Calculated properties

compound, symmetry, functional, result
TaNbPt, Fmm2, r2SCAN, EFG asymmetry parameter η at the Ta site 0.90; magnitude of the Ta quadrupole coupling constant 294 MHz; maximum tantalum nuclear quadrupole resonance (NQR) frequency 57.4 MHz; main component V_zz of the EFG tensor at Nb -3.80 ×10²¹ V/m²; EFG asymmetry parameter η at the Nb site 0.64
Ge4Te2SeS, Fmm2, r²SCAN+rVV10, EFG asymmetry parameter η at the Te site 0.93; main component V_zz of the EFG tensor at Se -5.36 ×10²¹ V/m²; EFG asymmetry parameter η at the Se site 0.13; main component V_zz of the EFG tensor at S 4.85 ×10²¹ V/m²; EFG asymmetry parameter η at the S site 0.30
SrPt2B2C, I4/mmm, r2SCAN, EFG asymmetry parameter η at the C site 0.00
CdSc2Se4, Fd-3m, r²SCAN+rVV10, EFG asymmetry parameter η at the Se site 0.00
TaPtCu, P-6m2, r2SCAN, EFG asymmetry parameter η at the Ta site 0.00; main component V_zz of the EFG tensor at Cu 6.54 ×10²¹ V/m²; EFG asymmetry parameter η at the Cu site 0.00
Be3Mn4Si3O12Te, P-43n, r²SCAN+U, EFG asymmetry parameter η at the Te site 0.17
YZn3Mn4O12, Im-3, r²SCAN+U, EFG asymmetry parameter η at the Mn site 0.00; magnitude of the Mn quadrupole coupling constant 8.13 MHz; maximum manganese nuclear quadrupole resonance (NQR) frequency 2.44 MHz; main component V_zz of the EFG tensor at O 7.61 ×10²¹ V/m²; EFG asymmetry parameter η at the O site 0.76; magnitude of the O quadrupole coupling constant 4.71 MHz
CrGeIrO6, P4_2nm, r²SCAN+U, EFG asymmetry parameter η at the Cr site 0.98; magnitude of the Cr quadrupole coupling constant 7.03 MHz; maximum chromium nuclear quadrupole resonance (NQR) frequency 4.03 MHz; main component V_zz of the EFG tensor at Ge 3.00 ×10²¹ V/m²; EFG asymmetry parameter η at the Ge site 0.49
PtVTe2, P2_1/c, r²SCAN+rVV10, EFG asymmetry parameter η at the V site 0.98; magnitude of the V quadrupole coupling constant 2.26 MHz; maximum vanadium nuclear quadrupole resonance (NQR) frequency 0.435 MHz
NbPt12In3, P4/mmm, r2SCAN, EFG asymmetry parameter η at the Nb site 0.00
skutterudite EuRu4Sb12, -, r2SCAN, EFG asymmetry parameter η at the Sb site 0.45; magnitude of the Sb quadrupole coupling constant 242 MHz; maximum antimony nuclear quadrupole resonance (NQR) frequency 70.1 MHz
LaY2Au2, P4/mbm, r2SCAN, EFG asymmetry parameter η at the La site 0.00; main component V_zz of the EFG tensor at Y 7.38 ×10²¹ V/m²; EFG asymmetry parameter η at the Y site 0.44